Computed values

With r2SCAN-L, we obtain for Mn2CoGe (F-43m) (remark: doubtful) a unit cell volume of 188.5 Å³ and a number of formula units Z of 4.

With PBEsol, we obtain for orthorhombic ScInN$_2$ (Cmmm, orthorhombic) a unit cell volume (24 atoms) of 286.3 Å³.

Calculations on tetragonal HfTiZn (P4/nmm, tetragonal) with PET-OMAD-S (machine-learned potential) yield a unit cell volume (Z = 2) of 105.0 Å³ and a volume per atom of 17.49 Å³.

With HSE06, we obtain for MgBe3O4 (Pmn21) a unit cell volume of 126.1 Å³, a number of atoms in the cell of 16 and a volume per atom of 7.880 Å³.

Calculations on cubic Sr$_3$Cu$_4$Al$_4$ (I$\bar{4}$3m, cubic) with r2SCAN yield a unit cell volume of 475.9 Å³ and a number of formula units Z of 2.

Calculations on Sc3ZrCoRh3SbTe3 (Cm) with r2SCAN+rVV10 yield a unit cell volume of 478.8 Å³ and a number of atoms in the cell of 24.

Calculations on Sc5P4S (I4/mmm) with PBEsol yield a unit cell volume of 357.6 Å³ and a number of atoms in the cell of 20.

With PBEsol, we obtain for LiCu2TaSeS3 (Cm) a unit cell volume of 362.9 Å³ and a number of formula units Z of 2.

With r2SCAN, we obtain for hexagonal CaHOBr (P6$_3$mc, hexagonal) a unit cell volume (8 atoms) of 139.0 Å³.

With PBEsol, we obtain for monoclinic HfZrTa$_2$Si$_2$ (Cm, monoclinic) a unit cell volume of 204.2 Å³, a number of atoms in the cell of 12 and a volume per atom of 17.02 Å³.

Calculations on monoclinic Ta$_2$V$_2$CrRh (Cm, monoclinic) with PBEsol yield a unit cell volume (Z = 4) of 344.8 Å³.

With PET-OMAD-S (machine-learned potential), we obtain for L12 NbZn$_3$ a unit cell volume of 58.32 Å³, a number of formula units Z of 1 and a volume per atom of 14.58 Å³.